Simulation summary

NiNb$_{2}$ (#140) | DFT (r2SCAN) | ω$_{p}$ 3.9 eV | root-mean-square Fermi velocity 0.28 ×10⁶ m/s | ω$_{log}$ 17 meV | ħω̄_2 20 meV | λ⟨ω²⟩ 290 meV² | phonon energy at 50% of the integrated e-ph coupling strength λ 18 meV
C10H11N3O3 (P-1) | r²SCAN+rVV10 | effective mass of holes at 7° to the a-axis 3.6 m0 | hole effective mass at 8° from [01$\bar{1}$] 6.5 m0 | hole effective mass at 22° from [111] 23 m0
B$_{4}$C (#8), oxygen dopant on a carbon site (OC), 2a site at (0.57, 0, 0.92) | r²SCAN with HSE06 band edges (remark: further charges may be stable) | ⟨ħω⟩ (e⁻ capture, initial q = +2) 35 meV
Al$_{3}$Pd$_{4}$Mg (#123) | DFT (r2SCAN) | absolute value of eQV_zz/h at the palladium nucleus 8.84 MHz | Pd NQR frequency ν$_{NQR}$ (highest line) 2.51 MHz